First-principles data

Ba3LiO6Ta in R-3c | r²SCAN | electron density of states mass: 2.2 m_e | effective density of conduction states at 300 K: 8.3e+19 per cm³ | distance to the next conduction band: 0.44 eV | hole mass: 4.3 m_e | hole density of states mass: 11 m_e | effective density of valence states at 300 K: 9.6e+20 per cm³
calcium sulfoaluminate (Ca4Al6O12(SO4)) in I-4 | r²SCAN | electron density of states mass: 0.51 m_e | effective density of conduction states at 300 K: 9.3e+18 per cm³ | distance to the next conduction band: 2.14 eV | hole mass: 14 m_e | hole density of states mass: 15 m_e | effective density of valence states at 300 K: 1.4e+21 per cm³
C14H36Cd2Cl8N6 in P-1 | r2SCAN+rVV10 | electron density of states mass: 2.0 m_e | effective density of conduction states at 300 K: 7.3e+19 per cm³ | distance to the next conduction band: 0.29 eV | hole mass: 11 m_e | hole density of states mass: 8.5 m_e | effective density of valence states at 300 K: 6.3e+20 per cm³
CaGe2P2 in P42mc | r²SCAN | electron density of states mass: 1.2 m_e | effective density of conduction states at 300 K: 3.3e+19 per cm³ | distance to the next conduction band: 0.20 eV | hole mass: 0.34 m_e | hole density of states mass: 0.32 m_e | effective density of valence states at 300 K: 4.6e+18 per cm³